We ran HSE06 hybrid DFT on MgPb$_2$SrCl$_8$ (space group #10) and found that its calculated minimum direct energy gap is 4.64 eV, its calculated E$_g$^SOC is 3.95 eV and its calculated E$_g$^dir (with SOC) is 3.95 eV.
When InGa2N3 (space group P61) is calculated with HSE06 hybrid DFT, the calculated minimum direct energy gap is 2.12 eV.